YbFe2Al10 (space group Cmcm) was studied in r2SCAN, where its EFG tensor eigenvalue Vzz for Fe equals 1.52 ×10²¹ V/m² and its ηQ(Fe) equals 0.18.
LaWBO6 (space group P21) was studied in r2SCAN, where its EFG tensor eigenvalue Vzz for B equals 2.71 ×10²¹ V/m², its ηQ(B) equals 0.51, its absolute value of the nuclear quadrupole coupling constant of boron equals 2.66 MHz and its highest B NQR frequency equals 1.39 MHz.
Pt6Cu2Al (space group P42/mnm) was studied in r2SCAN, where its EFG tensor eigenvalue Vzz for Cu equals -1.34 ×10²¹ V/m², its ηQ(Cu) equals 0.10, its absolute value of the nuclear quadrupole coupling constant of copper equals 7.13 MHz, its highest Cu NQR frequency equals 3.57 MHz, its EFG tensor eigenvalue Vzz for Al equals 1.10 ×10²¹ V/m² and its ηQ(Al) equals 0.93.
PdAg6Au12 (space group R-3) was studied in r2SCAN, where its EFG tensor eigenvalue Vzz for Pd equals 2.10 ×10²¹ V/m², its ηQ(Pd) equals 0.00, its absolute value of the nuclear quadrupole coupling constant of palladium equals 33.5 MHz, its highest Pd NQR frequency equals 10.1 MHz, its EFG tensor eigenvalue Vzz for Ag equals 1.15 ×10²¹ V/m² and its ηQ(Ag) equals 0.22.
Ni2Se3 (space group P-31c) was studied in r2SCAN, where its EFG tensor eigenvalue Vzz for Se equals -7.15 ×10²¹ V/m² and its ηQ(Se) equals 0.91.
Within r2SCAN, La2Ir2Ga3 (space group C2/m) is found to have an EFG tensor eigenvalue Vzz for La of -17.9 ×10²¹ V/m², a ηQ(La) of 0.56, an absolute value of the nuclear quadrupole coupling constant of lanthanum of 89.0 MHz and a highest La NQR frequency of 18.4 MHz.
Within r2SCAN+rVV10, C5H10F2N2 (space group C2/c) is found to have an EFG tensor eigenvalue Vzz for N of -11.8 ×10²¹ V/m², a ηQ(N) of 0.07, an absolute value of the nuclear quadrupole coupling constant of nitrogen of 5.83 MHz, a highest N NQR frequency of 4.48 MHz, an EFG tensor eigenvalue Vzz for F of 26.2 ×10²¹ V/m² and a ηQ(F) of 0.04.
Within r2SCAN, Pt2ZnIn2 (space group P-3m1) is found to have an EFG tensor eigenvalue Vzz for Zn of 7.11 ×10²¹ V/m², a ηQ(Zn) of 0.00, an absolute value of the nuclear quadrupole coupling constant of zinc of 21.0 MHz, a highest Zn NQR frequency of 6.29 MHz, an EFG tensor eigenvalue Vzz for In of -10.6 ×10²¹ V/m² and a ηQ(In) of 0.00.
SrAg4Sn (space group F-43m) was studied in r2SCAN, where its EFG tensor eigenvalue Vzz for Sr equals 0.00 ×10²¹ V/m², its EFG tensor eigenvalue Vzz for Ag equals -9.96 ×10²¹ V/m², its ηQ(Ag) equals 0.00 and its EFG tensor eigenvalue Vzz for Sn equals 0.00 ×10²¹ V/m².
La2RuCu (space group Amm2) was studied in r2SCAN, where its EFG tensor eigenvalue Vzz for Ru equals -4.49 ×10²¹ V/m², its ηQ(Ru) equals 0.33, its absolute value of the nuclear quadrupole coupling constant of ruthenium equals 50.0 MHz, its highest Ru NQR frequency equals 14.7 MHz, its EFG tensor eigenvalue Vzz for Cu equals 4.76 ×10²¹ V/m² and its ηQ(Cu) equals 0.76.
Within r2SCAN+rVV10, CsYTeSe (space group R3m) is found to have an EFG tensor eigenvalue Vzz for Cs of -13.3 ×10²¹ V/m², a ηQ(Cs) of 0.00, an absolute value of the nuclear quadrupole coupling constant of cesium of 1.11 MHz, a highest Cs NQR frequency of 0.237 MHz, an EFG tensor eigenvalue Vzz for Y of 1.03 ×10²¹ V/m² and a ηQ(Y) of 0.00.
Pd6Cu5Bi (space group Cmmm) was studied in r2SCAN, where its EFG tensor eigenvalue Vzz for Bi equals -20.3 ×10²¹ V/m², its ηQ(Bi) equals 0.05, its absolute value of the nuclear quadrupole coupling constant of bismuth equals 207 MHz and its highest Bi NQR frequency equals 34.5 MHz.
Within r2SCAN, Sc4GaGeN2 (space group P-6m2) is found to have an EFG tensor eigenvalue Vzz for Ga of -18.5 ×10²¹ V/m², a ηQ(Ga) of 0.00, an absolute value of the nuclear quadrupole coupling constant of gallium of 76.6 MHz, a highest Ga NQR frequency of 38.3 MHz, an EFG tensor eigenvalue Vzz for Ge of -23.7 ×10²¹ V/m² and a ηQ(Ge) of 0.00.
Zr2ZnP (space group P21/m) was studied in r2SCAN, where its EFG tensor eigenvalue Vzz for Zn equals -4.39 ×10²¹ V/m², its ηQ(Zn) equals 0.91, its absolute value of the nuclear quadrupole coupling constant of zinc equals 12.9 MHz, its highest Zn NQR frequency equals 3.47 MHz, its EFG tensor eigenvalue Vzz for P equals 2.04 ×10²¹ V/m² and its ηQ(P) equals 0.69.
Within r2SCAN, Sc4Rh5Cu (space group P4/mmm) is found to have an EFG tensor eigenvalue Vzz for Cu of 3.67 ×10²¹ V/m², a ηQ(Cu) of 0.00, an absolute value of the nuclear quadrupole coupling constant of copper of 19.5 MHz and a highest Cu NQR frequency of 9.77 MHz.
Within r2SCAN, HfCo4Ru (space group F-43m) is found to have an EFG tensor eigenvalue Vzz for Hf of 0.00 ×10²¹ V/m², an EFG tensor eigenvalue Vzz for Co of -3.99 ×10²¹ V/m², a ηQ(Co) of 0.00, an absolute value of the nuclear quadrupole coupling constant of cobalt of 40.5 MHz, a highest Co NQR frequency of 8.69 MHz and an EFG tensor eigenvalue Vzz for Ru of 0.00 ×10²¹ V/m².
Sr2NiAsO6 (space group Fm-3m) was studied in r2SCAN+U, where its EFG tensor eigenvalue Vzz for Sr equals 0.00 ×10²¹ V/m², its EFG tensor eigenvalue Vzz for Ni equals 0.00 ×10²¹ V/m², its EFG tensor eigenvalue Vzz for As equals 0.00 ×10²¹ V/m², its EFG tensor eigenvalue Vzz for O equals 9.69 ×10²¹ V/m², its ηQ(O) equals 0.00 and its absolute value of the nuclear quadrupole coupling constant of oxygen equals 6.00 MHz.
Within r2SCAN+rVV10, Ag2Ga2TeSe3 (space group C2) is found to have an EFG tensor eigenvalue Vzz for Te of -28.7 ×10²¹ V/m² and a ηQ(Te) of 0.79.
Within r2SCAN+U, TlBaMoF6 (space group P-31c) is found to have an EFG tensor eigenvalue Vzz for Mo of 3.59 ×10²¹ V/m², a ηQ(Mo) of 0.00, an absolute value of the nuclear quadrupole coupling constant of molybdenum of 1.91 MHz, a highest Mo NQR frequency of 0.573 MHz, an EFG tensor eigenvalue Vzz for F of 6.93 ×10²¹ V/m² and a ηQ(F) of 0.27.
Within r2SCAN+rVV10, K2NaSbCl6 (space group P21/c) is found to have an EFG tensor eigenvalue Vzz for K of -0.74 ×10²¹ V/m², a ηQ(K) of 0.39, an absolute value of the nuclear quadrupole coupling constant of potassium of 1.09 MHz, a highest K NQR frequency of 0.556 MHz, an EFG tensor eigenvalue Vzz for Na of 0.179 ×10²¹ V/m² and a ηQ(Na) of 0.94.
Within r2SCAN+U, PbCuF4 (space group I4/mcm) is found to have an EFG tensor eigenvalue Vzz for F of 8.33 ×10²¹ V/m² and a ηQ(F) of 0.58.
BaPdThSe3 (space group Cmcm) was studied in r2SCAN+rVV10, where its EFG tensor eigenvalue Vzz for Ba equals 2.25 ×10²¹ V/m², its ηQ(Ba) equals 0.56, its absolute value of the nuclear quadrupole coupling constant of barium equals 12.8 MHz, its highest Ba NQR frequency equals 6.74 MHz, its EFG tensor eigenvalue Vzz for Th equals 12.7 ×10²¹ V/m² and its ηQ(Th) equals 0.38.
ScRhCuSi2 (space group I-4m2) was studied in r2SCAN, where its EFG tensor eigenvalue Vzz for Sc equals 0.56 ×10²¹ V/m², its ηQ(Sc) equals 0.00, its absolute value of the nuclear quadrupole coupling constant of scandium equals 2.99 MHz, its highest Sc NQR frequency equals 0.640 MHz, its EFG tensor eigenvalue Vzz for Rh equals -2.29 ×10²¹ V/m² and its ηQ(Rh) equals 0.00.
Within r2SCAN+rVV10, Ta2CSe2 (space group R-3m) is found to have an EFG tensor eigenvalue Vzz for Ta of -7.59 ×10²¹ V/m², a ηQ(Ta) of 0.00, an absolute value of the nuclear quadrupole coupling constant of tantalum of 582 MHz, a highest Ta NQR frequency of 125 MHz, an EFG tensor eigenvalue Vzz for C of 0.05 ×10²¹ V/m² and a ηQ(C) of 0.00.